Computed values

PtSr₂K₃O₆ [C2/m, no. 12] by DFT (r2SCAN) -> average QTAIM atomic volume of K 19.0 Å3, average QTAIM atomic volume of Sr 16.8 Å3, average QTAIM atomic volume of Pt 12.8 Å3, average QTAIM atomic volume of O 15.1 Å3
Ge/Al0.5Ga0.5As on Ge(110) by HSE06+SOC -> valence band offset of Ge with respect to Al₀.₅Ga₀.₅As 0.913 eV, calculated bandgap of Ge 0.716 eV, calculated bandgap of Al₀.₅Ga₀.₅As 1.94 eV
Mn3RuPt12 [P4/mmm] by DFT (r2SCAN) -> unsigned on-site spin magnetic moment (Mn, w/ SOC) 4.08 μ_B, unsigned on-site spin magnetic moment (Ru, w/ SOC) 2.01 μ_B, net spin moment μ_S from a spin-orbit calculation 17.28 μB per formula unit
CdCs₂SbH [P2₁/m, no. 11] by PET-OMat-S (machine-learned potential) -> E_form -0.33 eV atom⁻¹
A15 CoV₃, W_Co, 1/8 substitution by vdW-DF3-opt2 -> near-Fermi-level density of states (DOS, window half-width ≈ 0.4 eV) 1.014 states/eV per atom
Cd3Zn5S8 [P3m1] by DFT (PBEsol) -> Θ_D (elastic) 288.3 K
Al₂AuSc [Cmcm, no. 63] by DFT (r2SCAN) -> CIE L* 80, CIELAB a* -2, color parameter b* 4, CIELAB chroma 5
Ga₂CdSe₄ [P4̄2m, no. 111] by r²SCAN+D3(BJ) -> one-third of the trace of the high-frequency dielectric tensor 6.583, directionally averaged long-wavelength refractive index 2.566; vs observed: Ga2CdSe4 (I-4): electronic permittivity = 6.2 (along c)
GaInMnO₄ [Imma, no. 74], evaluated at temperature T = 600 K by r²SCAN+U -> a-axis lattice thermal conductivity 8.4 W m-1 K-1, lattice thermal conductivity κ_l in the b direction 9.0 W m-1 K-1, lattice thermal conductivity κ_l in the c direction 8.3 W m-1 K-1
Pd2Zn3Al2 [C2/m] by DFT (r2SCAN) -> CIE L* 82, CIELAB a* 0.00, color parameter b* 3, CIELAB chroma 3
C₃₂H₂₀Cu₂Mo₄N₄O₁₇ [P1̄, no. 2] by r²SCAN+rVV10 -> convex hull distance ΔE_hull 191 meV/atom, cohesion energy 5.52 eV atom⁻¹, ρ 2.48 g/cm3
Cu3Au-type Pt₃Ti by DFT (r2SCAN) -> rms atomic displacement of titanium per Cartesian direction at 298 K 0.068 Å, rms atomic displacement of platinum per Cartesian direction at 298 K 0.062 Å
CuIrTiMg [F4̄3m, no. 216], Mössbauer hyperfine parameters of 193Ir by DFT (r2SCAN) -> isomer shift at Ir nuclei with respect to a metallic Ir absorber 1.87 mm/s, nuclear quadrupole splitting of Ir 0.00 mm/s
C₁₄H₄₂CdN₄O₁₆ [C2, no. 5] by r²SCAN+rVV10 -> N 2p electron count per atom (filled states) 3.9, centroid of the occupied N 2p PDOS (E_VBM = 0) -4.87 eV, H 1s electron count per atom (filled states) 0.5, centroid of the occupied H 1s PDOS (E_VBM = 0) -5.68 eV, Cd 4d electron count per atom (filled states) 10, centroid of the occupied Cd 4d PDOS (E_VBM = 0) -5.87 eV
Ag2CdI4 [I-42m] by LDA+SOC -> volume per atom 33.8 Å³ per atom
TbZn3 [Pnma] by DFT (r2SCAN) (remark: doubtful: it includes the strain energy of another functional's geometry) -> E_form -0.41 eV atom⁻¹
Pa₂I₈Cl [C2/m, no. 12] by r²SCAN+rVV10 -> principal EFG component V_zz at the Cl site 8.14 ×10²¹ V/m², electric field gradient asymmetry η at the chlorine nucleus 0.24, absolute value of the nuclear quadrupole coupling constant of chlorine 16.1 MHz, Cl NQR frequency ν_NQR (highest line) 8.12 MHz
Sb4Se3 [C2/m] by r²SCAN+D3(BJ) -> a 7.126 Å, unit-cell edge length b 4.116 Å, c-axis lattice parameter 27.09 Å
V3Cr2Pd [P4/mmm] by DFT (r2SCAN) -> magnetic Curie temperature 1370 K, T_MF 2120 K, Weiss constant θ -3690 K, total magnon bandwidth W_mag 772 meV
BiAcCaTe [R3m, no. 160] by r²SCAN shifted to the HSE06 gap+SOC -> calculated absorption edge offset above E_g 0.73 eV, direct absorption edge (α = 10 μm⁻¹) 1.65 eV, α_direct at λ = 589 nm 22 per μm, maximum theoretical PV efficiency for a 0.5-micrometer-thick absorber (direct absorption only) 3.9 %
Fe2Ni3Pd [P4/mmm] by SevenNet-l3i5 (machine-learned potential) -> lowest q = 0 optical phonon frequency ν_opt (minus sign if imaginary) 85.63 cm-1
TiCu₂Gd₂La₂O₁₀ [P2₁/c, no. 14] by a learned potential, harmonic, on a structure that the potential relaxed and DFT didn't -> lowest zone-center optical phonon frequency (MLIP, imaginary shown as negative) -49 cm-1, highest zone-centre mode wavenumber from an ML force field neglecting LO/TO splitting 774 cm-1, MLIP-predicted frequency of the softest cell-doubling mode (negative for an unstable mode) -48 cm-1, frequency of the most unstable phonon mode with a machine-learned interatomic potential (negative, or 0 if all modes are stable) -49 cm-1, maximum phonon frequency (machine-learning potential) 775 cm-1
Ir₂Si on a Si(110) substrate, with Al segregated at the interface by DFT (r2SCAN) -> areal energy density of the interface -0.50 J m-2
In₂Te₂Se [I4₁md, no. 109] by HSE06+SOC -> intrinsic thermopower at 900 K 15 μV K⁻¹